Simulation summary

Task: estimate the r2SCAN result for InHf5 in P4/mmm, #123 (at the lattice parameters of Nb5In).
Answer: average nearest-neighbor distance 2.882 Å and ⟨d⟩ from the Hf site to its 14 NNs 3.082 Å

Q: What does r²SCAN+rVV10 give for Ga3AlSb4 in P-43m?
A: The Sb-site field-gradient asymmetry parameter is 0.00, the absolute value of the nuclear quadrupole coupling constant of antimony is 84.6 MHz and the highest nuclear quadrupole resonance frequency of antimony is 25.4 MHz.

Task: estimate the r2SCAN result for PtIr2Mg3YLa2 in Amm2, #38.
Answer: unscreened Drude ħω_p 2.77 eV, lowest bare plasma energy over all polarisations 2.28 eV, lowest volume plasmon energy E_p 12.25 eV, localized surface plasmon resonance quality factor −ε_1/ε_2 at 633 nm 0.06, solar absorptance α_s (opaque) 40 % and daylight transmission at 10 nm thickness 24 %

Q: What does r2SCAN give for Ir3Rh3Ca2B4 in P2/m, #10?
A: The elastic stiffness constant C46 is -2.5 GPa.

Q: What does r²SCAN+rVV10 give for BiNa5Te4 in Immm, #71?
A: The calculated minimum direct band gap is 1.53 eV and the calculated band gap with SOC is 0.86 eV.

Task: estimate the Boltzmann equation in the hybrid HSE06 result for CrLaTeO6 in P-31c, #163 (temperature: 300).
Answer: mean relative phonon linewidth at 300 K (BTE, HSE06) 0.88 % and relative coherence contribution to the lattice thermal conductivity at 300 K (BTE, HSE06) 3.42 %

Task: estimate the rVV10 result for BiSb2GaTe6 in P1.
Answer: ΔE_f -0.2 eV per atom

Q: What does r2SCAN give for Ni9Co2Fe in P4/mmm, #123?
A: The Fe local moment is 3.16 Bohr magnetons and the Co local moment is 2.05 Bohr magnetons.